{"compound": "SbGaP2", "space_group": "P3m1", "method": "MACE-MPA-0 (machine-learned potential)", "unit cell volume (Z = 2) [Å³]": 210.8}
{"compound": "W3ZrTi2N6", "space_group": "P4/mmm", "method": "r²SCAN", "unit cell volume [Å³]": 122.7, "number of formula units Z": 1, "volume per atom [Å³]": 10.23}
{"compound": "Ta5Ge", "space_group": "Cmmm, no. 65", "method": "r2SCAN+SOC", "unit cell volume [Å³]": 209.5, "number of formula units Z": 2}
{"compound": "SnICl", "space_group": "Pca2_1, no. 29", "method": "rev-vdW-DF2", "unit cell volume [Å³]": 384.8, "number of formula units Z": 4, "volume per atom [Å³]": 32.07}
{"compound": "Ga12NiU4", "space_group": "Im-3m, no. 229", "method": "r²SCAN", "unit cell volume (34 atoms) [Å³]": 627.6}
{"compound": "GaTiCl6", "space_group": "R-3, no. 148", "method": "LDA", "unit cell volume (hexagonal axes, Z = 3) [Å³]": 483.2, "volume per atom [Å³]": 20.14}
{"compound": "MgZn3S4", "space_group": "P3m1", "method": "PET-OMat-S (machine-learned potential)", "unit cell volume (8 atoms) [Å³]": 167.3}
{"compound": "Pd5La2Ge2", "space_group": "P4/mmm, no. 123", "method": "r²SCAN", "unit cell volume [Å³]": 172.3, "number of formula units Z": 1}
{"compound": "NbHfSc2O", "space_group": "P4/mmm, no. 123", "method": "r²SCAN", "unit cell volume [Å³]": 86.39, "number of formula units Z": 1}
{"compound": "SnPtS4", "space_group": "C2/m", "method": "PET-MAD-S 1.6+D3(BJ) (machine-learned potential)", "unit cell volume [Å³]": 251.3, "number of atoms in the cell": 12}
{"compound": "Ti2GeSSe5", "space_group": "P3m1", "method": "LDA", "unit cell volume [Å³]": 179.1, "number of atoms in the cell": 9}
{"compound": "VNiK2Cl6", "space_group": "I4/m, no. 87", "method": "r2SCAN+rVV10", "unit cell volume (20 atoms) [Å³]": 447.4}